DFT results

crystal, space group, theory, result
cobalt metal, Fm-3m, EAM (force field), volume of the conventional unit cell (4 atoms) 44.69 Å³; volume per atom 11.17 Å³
RbSi2P3, P-4m2, GGA-PBEsol, cell volume (Z = 1) 129.9 Å³; volume per atom 21.65 Å³
Sc2Zr2Tl2C3, R-3m, r2SCAN meta-GGA, unit cell volume (hexagonal axes) 465.8 Å³; number of formula units Z 3
ScAu2Zn, Fm-3m, r2SCAN meta-GGA, cell volume V (Z = 4) 278.0 Å³
barium indium tantalate, Fm-3m, r2SCAN meta-GGA, unit cell volume 572.8 Å³; number of atoms in the cell 40
La2Zn2CdGa2, C2/m, r2SCAN meta-GGA, volume of the unit cell 314.9 Å³; number of atoms in the cell 14; volume per atom 22.49 Å³
RbK3Na4S4, I4mm, MACE-MPA-0 (machine-learned potential), unit-cell volume 649.0 Å³; number of atoms in the cell 24
SrMgZrPt2, I-4m2, r2SCAN meta-GGA, unit cell volume (Z = 2) 227.1 Å³
AgInSn2, P-6m2, TPSS, unit cell volume (8 atoms) 208.7 Å³
Li2Ge2Te3, C2/m, HSE06 hybrid DFT, unit cell volume 405.4 Å³; number of atoms in the cell 14
In3Al2PAs4, Imm2, GGA-PBEsol, unit-cell volume 507.3 Å³; number of formula units Z 2
RbKCu4Cl4I2, Pm, HSE06 hybrid DFT, unit cell volume 339.0 Å³; number of atoms in the cell 12; volume per atom 28.25 Å³
CdSiSbCl, P3m1, rev-vdW-DF2, cell volume V (Z = 2) 228.7 Å³
ZrPdGeSi, Pmn2_1, HSE12, unit-cell volume (8 atoms) 130.0 Å³
MoWS2Se2, P-6m2, PBE+D3(BJ), conventional cell volume 111.2 Å³; number of formula units Z 1; volume per atom 18.54 Å³
Ti2Pt3, I4_1/a, GGA-PBE, unit cell volume (Z = 8) 627.2 Å³
Zn2Cd2S2SeTe, Fmm2, GGA-PBEsol, volume of the unit cell 793.1 Å³; number of formula units Z 4
BiSc4Se3, Pmmm, r2SCAN meta-GGA, volume of the unit cell 176.7 Å³; number of atoms in the cell 8
RhCoAl2, P4/mmm, SevenNet-l3i5 (machine-learned potential), unit cell volume 50.79 Å³; number of formula units Z 1
Ni31Si12, P321, PBE+D3, unit cell volume 457.5 Å³; number of formula units Z 1; volume per atom 10.64 Å³
LaYNiIr, Amm2, r2SCAN meta-GGA, unit cell volume (Z = 2) 176.4 Å³; volume per atom 22.05 Å³
Li2HOI, Pnma, SevenNet-l3i5 (machine-learned potential), unit-cell volume (Z = 4) 396.4 Å³; volume per atom 19.82 Å³
MgZn4Se5, I-4, DFT-LDA, cell volume V 451.8 Å³; number of formula units Z 2; volume per atom 22.59 Å³
ZnTe, F-43m, SevenNet-0 (machine-learned potential), volume of the conventional unit cell (Z = 4) 236.5 Å³
Y3CuAl3Sn2, P-62m, MS2, unit cell volume (9 atoms) 194.3 Å³
NbPt2Cu, P4/mmm, HISS, cell volume 59.22 Å³; number of formula units Z 1
Bi2S3, R-3m, CHGNet 0.3.0+D3(BJ) (machine-learned potential), "unit cell volume (hexagonal axes, Z = 3) 377.5 Å³; volume per atom 25.16 Å³"
InAl2As2Sb, Cm, r2SCAN+rVV10, cell volume 316.8 Å³; number of atoms in the cell 12
GaSi2P, I-42d, r2SCAN+D3(BJ), volume of the conventional unit cell (Z = 4) 319.8 Å³
GdMg4CuAg4, P4/m, r2SCAN meta-GGA, cell volume V 188.6 Å³; number of formula units Z 1; volume per atom 18.86 Å³
MnP-type chromium(III) phosphide, -, GGA-PBEsol, volume of the conventional unit cell 93.85 Å³; number of atoms in the cell 8
Pr4Cu2Te3, C2/m, r2SCAN meta-GGA, unit cell volume 518.9 Å³; number of formula units Z 2